Simulation summary

Q: What does r²SCAN+rVV10 give for CsHoHgTe3 (space group Cmcm, #63)?
A: The cell volume per atom is 36.3 Å3/atom.

Q: What does r²SCAN+rVV10 give for CdGa2Br2Cl6 (space group P-3, #147)?
A: The Cd 4d electron count per atom (filled states) is 10, the centroid of the occupied Cd 4d PDOS (E_VBM = 0) is -8.10 eV, the Ga 4s electron count per atom (filled states) is 0.9, the centroid of the occupied Ga 4s PDOS (E_VBM = 0) is -8.58 eV, the Ga 4p electron count per atom (filled states) is 1.5 and the Br 4p electron count per atom (filled states) is 5.3.

Task: estimate the r²SCAN+rVV10 result for Bi3IrS6 (space group P2_1/m, #11).
Answer: formation enthalpy -0.40 eV/atom

Q: What does r2SCAN give for Zr2TiNi4Sb4 (space group I-42m, #121)?
A: The rms thermal displacement of Zr atoms parallel to c at 298 K is 0.062 angstrom, the 298 K rms displacement ⟨u_⊥c²⟩^(1/2) of zirconium atoms is 0.063 angstrom, the rms thermal displacement of Ti atoms parallel to c at 298 K is 0.072 angstrom, the 298 K rms displacement ⟨u_⊥c²⟩^(1/2) of titanium atoms is 0.069 angstrom, the rms thermal displacement of Ni atoms parallel to c at 298 K is 0.072 angstrom and the 298 K rms displacement ⟨u_⊥c²⟩^(1/2) of nickel atoms is 0.071 angstrom.

Task: estimate the r²SCAN+U+rVV10 shifted to the HSE06 gap result for CsHg2MnCl8 (space group P-1).
Answer: refractive index at 589 nm for light polarized at 32° to a 1.79, refractive index at 589 nm for light polarized at 39° to b 2.01 and RI at 589 nm (24° from the c axis) 2.15

Task: estimate the r2SCAN result for ordered YSe1.75S0.25 (space group P1, #1).
Answer: formation energy relative to the convex hull 34 meV/atom, atomization energy per atom 4.92 eV/atom and D_calc 5.69 g cm⁻³

Task: estimate the r2SCAN result for LiNi2Sn (space group Fm-3m).
Answer: temperature coefficient of resistivity at 300 K 0.35 % per K, electrical resistivity at 77 K 1.8 μΩ-cm, lowest 8 nm nanowire resistivity among the three axes at 300 K 21 μΩ-cm, current-weighted electron mean free path at 300 K 11 nm, Drude momentum relaxation time at 300 K 12 fs and κel at 300 K from the Wiedemann–Franz relation 79 W m-1 K-1

Task: estimate the r2SCAN result for NiGe3 (space group Cmce, #64).
Answer: total magnetic moment per atom 0.00 μB/atom

Task: estimate the r2SCAN result for RhCoNi2Al4 (space group Amm2, #38) (remark: doubtful: it includes the strain energy of another functional's geometry).
Answer: formation enthalpy -0.77 eV/atom

Task: estimate the r2SCAN result for Cs4Mg3Cl2F8 (space group Cmce, #64).
Answer: D_calc 3.93 g cm⁻³, energy above the lowest-energy combination of other phases 50 meV/atom and atomization energy per atom 4.25 eV/atom

Task: estimate the r2SCAN result for CaMg4Au2 (space group P4_2/mnm, #136).
Answer: absorption cross section per particle volume (C_abs/V) for a small sphere immersed in water, 400 to 700 nm 17 μm²/μm³ and absorption cross section per particle volume (C_abs/V) for a small sphere immersed in water, 700 to 1350 nm 3.1 μm²/μm³

Task: estimate the r2SCAN result for CuGa3 (space group Immm, #71).
Answer: relative width of the superconducting gap distribution on the Fermi surface (r2SCAN functional) 41 %, ξ_clean (r²SCAN) 424 nm, clean-limit London penetration depth (r2SCAN) 34 nm, r2SCAN-calculated λ × mean-squared phonon energy 130 meV² and Allen-Dynes logarithmic average frequency ωln calculated with the r2SCAN functional 11.4 meV